Calculated properties

Calculations on MgVO$_{5}$As (P2$_{1}$2$_{1}$2$_{1}$) (at T = 300 K) with r2SCAN yield a lattice thermal conductivity (a) of 1.4 W/(m K), a lattice thermal conductivity (b) of 1.5 W/(m K) and a lattice thermal conductivity (c) of 1.9 W/(m K).

With r2SCAN, we obtain for Zn$_{6}$Ag$_{2}$Cu (C2/c) a mean Bader basin volume (Cu) of 13.6 Å³, a mean Bader basin volume (Ag) of 17.7 Å³ and a mean Bader basin volume (Zn) of 14.2 Å³.

Calculations on Ga$_{4}$Pd$_{4}$Zr$_{3}$ (Immm) with r2SCAN yield a nearest neighbours (Pd–Ga) of 2.53 Å and a nearest neighbours (Zr–Pd) of 2.92 Å.

Calculations on AlKTe$_{2}$ (I$\bar{4}$2d) with r²SCAN+rVV10 yield a density of 3.79 g/cm³, an energy above competing phases of 48 meV/atom and a cohesive energy of 3.32 eV/atom.